First-principles data

With r2SCAN, we obtain for cubic Mg$_3$Ni$_{20}$P$_6$ (Fm-3m, #225) an average linear CTE at 100 K of 6.1 ppm/°C, an average linear CTE at 200 K of 9.9 ppm/°C, an average linear CTE at 300 K of 11.3 ppm/°C, an average linear CTE at 400 K of 11.9 ppm/°C, an average linear CTE at 500 K of 12.2 ppm/°C and an average linear CTE at 700 K of 12.6 ppm/°C.
Calculations on tetragonal CuAl$_2$AsSe$_2$ (I-4m2, #119) with r2SCAN yield an average linear CTE at 1000 K of 8.2 ppm/°C and an average linear CTE at 1300 K of 8.2 ppm/°C.
Calculations on chalcopyrite ZnSnAs2 (I-42d) with r2SCAN+rVV10 yield an average linear CTE at 1000 K of 7.1 ppm/°C and an average linear CTE at 1300 K of 7.1 ppm/°C.
Calculations on Cr3Ga (Pm-3n) with r2SCAN yield an average linear CTE at 100 K of 8.8 ppm/°C, an average linear CTE at 200 K of 13.2 ppm/°C, an average linear CTE at 300 K of 14.3 ppm/°C, an average linear CTE at 400 K of 14.8 ppm/°C, an average linear CTE at 500 K of 15.0 ppm/°C and an average linear CTE at 700 K of 15.1 ppm/°C.